At the DFT-PBEsol level, wurtzite SiGe (space group P63mc, No. 186) shows a V/N of 21.2 Å^3/atom. According to rVV10, monoclinic In3Ga5Se4S4 (space group Pm, No. 6) has a V/N of 26.0 Å^3/atom.